First-principles data

At the r²SCAN level, MoIr2Al8 (space group Immm) shows a local magnetic moment on Mo of 0.40 Bohr magnetons.

At the GGA-PBEsol level, cuprous oxide (space group No. 224) (+4.5% shear strain between [110] and [001]) shows a lowest q = 0 optical phonon frequency ν_opt (minus sign if imaginary) of 65.48 cm^-1.

According to r2SCAN+U, O6ScV2 (space group No. 8) has a nearest-neighbour bond length d(V–O) of 1.64 Å and a nearest-neighbour bond length d(Sc–O) of 2.05 Å.

According to r²SCAN, La2MgO6Pd (space group No. 14) (at 600 K) has a median mean free path Λ of thermal energy carriers of 23 nm, a median vg of heat-carrying phonons of 3.0 km s⁻¹ and a median relaxation time of heat-carrying phonons of 7.3 ps.